DFT results

Y2AsPO8 (I-4m2, no. 119) / PBEsol / polycrystalline P-wave velocity 6.962 km s⁻¹ / polycrystalline shear wave velocity 3.618 km s⁻¹ / elastic-constant Debye temperature TD 519.4 K